First-principles data

r2SCAN+rVV10 predicts that Sr₄As₂O (space group I4/mmm) has an electron effective mass of 0.31 electron masses.